DFT results

BiNb2O7 (P1) by r2SCAN+rVV10 → volume of the unit cell 297.6 Å³, number of atoms in the cell 20
Pb6Cd2TeSSe6 (I4mm, #107) by SevenNet-0 (machine-learned potential) → volume of the unit cell 927.9 Å³, number of formula units Z 2
YScO2 (R-3m, #166) by HSE → volume of the unit cell (hexagonal axes, Z = 3) 199.7 Å³
CuAu-I Ga0.5Al0.5As by r²SCAN → volume of the unit cell (4 atoms) 91.27 Å³
CdB2 (P6/mmm, #191) by r²SCAN → volume of the unit cell 33.20 Å³, number of atoms in the cell 3
MgPb4SnS6 (P2/m, #10) by LDA → volume of the unit cell (12 atoms) 285.5 Å³
Ba4Y3LuO10 (Cm, #8) by r2SCAN+D3(BJ)-ATM → volume of the unit cell 657.1 Å³, number of atoms in the cell 36
In6Te2S (C2/m, #12) by PET-MAD-S 1.6 (machine-learned potential) → volume of the unit cell 534.3 Å³, number of atoms in the cell 18, volume per atom 29.68 Å³